Calculated properties

CaO₃Si in P2₁2₁2₁, No. 19 by r2SCAN -> unit-cell volume (20 atoms) 269.6 Å³
orthorhombic BiF₃ by r2SCAN -> conventional cell volume (Z = 4) 222.4 Å³
CsCl-type SrTe by r²SCAN+rVV10 -> cell volume V (Z = 1) 66.54 Å³
KNaPo in P4/nmm, No. 129 by vdW-DF-cx -> unit-cell volume (6 atoms) 224.3 Å³